DFT results

UOsB4 (space group Cmmm)
functional: r²SCAN
energy liberated by reaction with solid H2O: 1.69 eV per molecule